DFT results

1. orthorhombic F$_{5}$OSrTa (space group No. 59), start: r²SCAN: G0W0 from r2SCAN minimum over k of E$_{c}$(k) − E$_{v}$(k) in r2SCAN-based G0W0 7.46 eV, r2SCAN-based G0W0 direct–fundamental gap difference 0.00 eV
2. tetragonal Dy$_{2}$InPt$_{2}$ (space group No. 127): r²SCAN ΔH$_{f}$ -1.23 eV/atom
3. KSrReH9 (space group Pnma): r²SCAN ⟨V$_{Bader}$⟩(K) 20.5 Å³, ⟨V$_{Bader}$⟩(Sr) 18.8 Å³, ⟨V$_{Bader}$⟩(Re) 13.6 Å³, ⟨V$_{Bader}$⟩(H) 8.5 Å³
4. CsCa(CO3)F (space group P-62m): r²SCAN (remark: signs depend on the cell's orientation) nonlinear optical coefficient d$_{11}$ 1.36 pm/V
5. trigonal Br$_{2}$O$_{2}$Rb$_{2}$ (space group No. 164): HSE06 computed bandgap 3.18 eV
6. TaCr$_{2}$–AlN(000-1) interface: r²SCAN interfacial energy γ 2.86 J/m^2
7. orthorhombic La$_{4}$N$_{3}$O (space group No. 65): r²SCAN orbital-resolved DOS at E$_{F}$ for La 5d (eV⁻¹ per La atom) 0.31, orbital-resolved DOS at E$_{F}$ for La 4f (eV⁻¹ per La atom) 0.042, orbital-resolved DOS at E$_{F}$ for O 2p (eV⁻¹ per O atom) 0.022, orbital-resolved DOS at E$_{F}$ for N 2p (eV⁻¹ per N atom) 0.044
8. In2O3, Mn migration by the interstitial mechanism, bixbyite, charge +3, unpaired electrons: 4: RPA+ on HSE06's orbitals (remark: r2SCAN's barrier changed by +0.40 eV from the smaller supercell to the larger, so it may not be converged in the cell's size; r2SCAN's value in the smaller cell, where this and the later corrections are taken, differs from the larger cell's by 0.40 eV; this method missed its lab check) 3D migration barrier 0.82 eV
9. hexagonal As$_{3}$BaMn$_{3}$ (space group No. 176): HSE06 density of electronic states g(E) within roughly 0.4 eV on either side of the Fermi level 0.446 states/eV per atom, spin polarization ratio near the Fermi energy -14.99 %, maximum spin magnetic moment on a single atom 3.364 μ_B
10. interface between Pb(111) and MgWO$_{4}$(010): r2SCAN+rVV10 (remark: this method failed a lab check: a work of adhesion's change between two substrates) work of separation W$_{sep}$ 0.37 J/m^2, adhesion work (no more than twice the surface energy of the metal) 0.37 J/m^2, contact angle θ 101 °
11. orthorhombic Ba$_{3}$InMg$_{2}$ (space group No. 65): r²SCAN volume 40.6 Å³ per atom
12. orthorhombic Ru$_{5}$Sc$_{6}$Sn(0 0 1) surface (space group No. 71), 20.3 Å thick film: HSE06 computed bandgap 0.00 eV
13. SrV$_{2}$O$_{6}$(100) (Pnma) grown on SrF$_{2}$(111) (Fm-3m), fit 2: r2SCAN+rVV10 work of separation W$_{sep}$ 0.155 J/m^2, shortest distance across the interface 2.66 Å, interface dipole potential -0.0514 eV
14. V6Cr5Ru (space group Immm): r²SCAN largest local moment 1.71 μ_B, μ_0M_s 0.19 T, absolute spin polarisation at the Fermi level 64 %
15. monoclinic Au$_{6}$BiGe$_{2}$ (space group No. 12): r²SCAN CIE L* 90, CIELAB a* 0.00, b* 1, C*$_{ab}$ 2
16. tetragonal Ag$_{6}$Sb$_{2}$Sr (space group No. 123): r²SCAN CIE L* 73, CIELAB a* -3, b* -2, C*$_{ab}$ 4
17. orthorhombic GeLaZn$_{3}$ (space group No. 63): r²SCAN intraband plasma frequency Ω$_{p}$ 4.6 eV, rms electron speed at E$_{F}$ 0.73 ×10⁶ m/s, electronic density of states N(E$_{F}$) for both spin directions 0.29 per eV per atom, EPC constant λ 0.38, transport EPC parameter 0.38, phonon energy ħω where cumulative λ$_{tr}$(ω) reaches λ$_{tr}$/2 12 meV
18. tetragonal BeTe$_{5}$Zn$_{4}$ (space group No. 82), lattice parameters set to BeCd$_{4}$Te$_{5}$ values: LDA computed direct band gap 0.808 eV
19. NbN(10-10) (P-6m2) grown on AgCoO$_{2}$(10-10) (P6$_{3}$/mmc): r2SCAN+rVV10 (remark: this method failed a lab check: work of separation) work of separation W$_{sep}$ 1.66 J/m^2
20. wurtzite-derived N$_{2}$TiZn, at a temperature of 300 K: r²SCAN lattice thermal conductivity κ$_{L}$ 25 W/mK, lattice thermal conductivity κ$_{pure}$ of isotopically pure material 26 W/mK, κ$_{ph}$ with boundary scattering for 100 nm grains 9.5 W/mK, thermal diffusivity α (lattice only) 9.8 mm²/s, C$_{V}$ 2.54 MJ/(m³ K), heat-capacity-weighted anharmonic linewidth (% of frequency) 1.2
21. YCo4Sn2Ge4 (space group I-42m): r²SCAN orbital-resolved DOS at E$_{F}$ for Y 4d (eV⁻¹ per Y atom) 0.27, orbital-resolved DOS at E$_{F}$ for Co 3d (eV⁻¹ per Co atom) 0.59, orbital-resolved DOS at E$_{F}$ for Sn 5s (eV⁻¹ per Sn atom) 0.013, orbital-resolved DOS at E$_{F}$ for Sn 5p (eV⁻¹ per Sn atom) 0.21, orbital-resolved DOS at E$_{F}$ for Ge 4s (eV⁻¹ per Ge atom) 0.032, orbital-resolved DOS at E$_{F}$ for Ge 4p (eV⁻¹ per Ge atom) 0.15
22. orthorhombic DyIS (space group No. 59), at a temperature of 600 K: r2SCAN+rVV10 a-axis phonon thermal conductivity κ$_{ph}$ 1.5 W/mK
23. TiN(100) (Fm-3m)/KCl(100) (Fm-3m) Schottky contact: r2SCAN+rVV10 with HSE06 band edges (remark: this method failed a lab check: a barrier's change between two metals on one substrate) Schottky barrier Φ$_{n}$ 1.66 eV, Schottky barrier Φ$_{p}$ 4.94 eV
24. zinc-blende AlAs, Al-site vacancy: HSE06 (remark: v_Al can rearrange into a lower defect) defect magnetic moment μ in the q = -2 state 1 μ_B, defect magnetic moment μ in the q = -3 state 0 μ_B
25. monoclinic Cs$_{2}$Ni$_{2}$S$_{4}$U (space group No. 12): r²SCAN magnitude of the Ni spin magnetic moment with spin-orbit coupling 0.84 μ_B, magnitude of the U spin magnetic moment with spin-orbit coupling 1.75 μ_B, total m$_{s}$ (with SOC) 0.11 μB per formula unit
26. cubic BiRhS (space group No. 198): r2SCAN+rVV10 lattice thermal conductivity κ$_{a}$ at 300 K from r2SCAN BTE calculations 29.06 W/mK, phonon thermal conductivity along b at 300 K from r²SCAN Boltzmann transport calculations 29.06 W/mK, lattice contribution to the c-axis thermal conductivity at 300 K from Boltzmann transport theory at the r2SCAN level 29.06 W/mK, Λ at κ$_{cum}$/κ$_{L}$ = 0.5 (r2SCAN phonon BTE, 300 K) 446.8 nm, isotopically pure average lattice thermal conductivity at 300 K (r2SCAN, BTE) 29.10 W/mK, r2SCAN BTE 4ph share of heat-carrying phonon scattering at T = 300 K 5.7 %
27. PtSnS (space group Pca21): r²SCAN m$_{e}$* 0.22 mₑ
28. triclinic O$_{39}$Sr$_{16}$V$_{12}$ (space group No. 1): HSE06 largest unsigned sphere-projected magnetic moment among vanadium sites 1.38 μ_B
29. cubic Se$_{3}$TeZn$_{4}$ (space group No. 215): DD-r2SCANH with spin-orbit coupling computed bandgap 2.28 eV
30. orthorhombic Ba$_{5}$P$_{4}$(0 0 1) surface (space group No. 64), 4.2 Å thick film: r²SCAN E$_{vac}$ − E$_{CBM}$ 1.35 eV
31. triclinic C$_{2}$H$_{6}$N$_{10}$O$_{2}$ (space group No. 2), pressurized to 1.5 GPa: GW (G0W0 from HSE06) computed bandgap 6.06 eV
32. BaScSb (space group P4/nmm): r2SCAN+rVV10 Bader partial charge averaged over Ba sites 1.03 e, Bader partial charge averaged over Sc sites 1.14 e, Bader partial charge averaged over Sb sites -2.17 e